Simulation summary

1. Ir5Pd [Cmmm]: r²SCAN states at the Fermi level per eV per atom of its element (Ir 5d) 1.12, states at the Fermi level per eV per atom of its element (Pd 4d) 0.66
2. CdZn6Te7 [R3m]: PET-MAD-S 1.6+D3(BJ) (machine-learned potential) formation energy -0.55 eV/atom
3. SnS2 [R-3m]: r2SCAN+rVV10 shifted to the HSE06 gap theoretical onset above band gap 0.39 eV, onset of direct absorption at 10 per μm 3.38 eV, direct absorption at 589 nm 0.00 per μm, efficiency of an ideal solar cell 0.5 μm thick by direct absorption 9.4 %
4. Cu2AlGaI8 [C2]: HSE06 formation energy -0.71 eV/atom
5. InCr(BO3)2 [R-3]: HSE06 theoretical least direct gap 5.03 eV
6. Ba2Rh2Si3Ge3 [C2], -2.25% uniaxial strain along [001]: PET-OMAD-S (machine-learned potential) volume 19.6 Å³/atom
7. MgPd7Si2 [I4/mmm]: r²SCAN elastic constant (C11) 228 GPa, elastic constant (C12) 147 GPa, elastic constant (C13) 115 GPa, elastic constant (C33) 235 GPa, elastic constant (C44) 47.7 GPa, elastic constant (C66) 96.2 GPa
8. CdAlSbS [R3m], Pm on Cd's site, in the growth that favours it most: r2SCAN+rVV10 with HSE06 band edges formation energy with Fermi level in mid gap 1.32 eV
9. LaOs4Sb12 [Im-3]: r²SCAN states at Fermi level with spin-orbit coupling 0.59 per eV per atom
10. Ag8SiTe6 [Pmn2_1]: r2SCAN+rVV10 hole mass (along b) 0.85 m_e, hole mass (along c) 1.2 m_e, hole mass (along a) 1.9 m_e
11. Y2Co3Si5 [C2/c]: r²SCAN log moment slope with log volume 4.16, hydrostatic bulk modulus 147 GPa
12. P-4m2 AlInP2(100) [zincblende (110)] on P-3m1 CaMg2Bi2(0001): r2SCAN+rVV10 with HSE06 band edges valence offset (film less substrate) -1.37 eV, conduction offset (film less substrate) 0.24 eV
13. Na2MgSi5O12 [P2/c]: r²SCAN electrons per atom (filled shells, Si 3p) 0.9, band centre from the valence band top (filled shells, Si 3p) -5.03 eV, electrons per atom (filled shells, O 2p) 5.2, band centre from the valence band top (filled shells, O 2p) -2.93 eV
14. Al4PAs3 [Amm2]: r²SCAN hole mass (harmonic mean over directions) 0.287 m_e
15. I-43d Bi4Si3O12(110) on Ia-3 In2O3(110): r2SCAN+rVV10 work of separation 1.27 J/m², shortest distance across 2.07 Å, interface dipole 0.88 eV
16. TmCu3I3Cl3 [P-31m], (10-11) surface plane: r²SCAN surface energy 0.18 J/m2